According to PET-OMat-S (machine-learned potential), PtIr (P-6m2) has a cell volume (Z = 1) of 30.24 Å³.
According to r²SCAN, CdAuHf (P-62m) has a cell volume (9 atoms) of 175.2 Å³.